Calculated properties

Task: estimate the r²SCAN result for Sr2CaSn8 (C2/m).
Answer: hyperbolic window width 0.00 eV and average interband dielectric loss factor ε″ over the 800–2500 nm band 38

Task: estimate the r²SCAN result for tetragonal PdAuBi (I4mm).
Answer: hyperbolic window width 0.00 eV and average interband dielectric loss factor ε″ over the 800–2500 nm band 27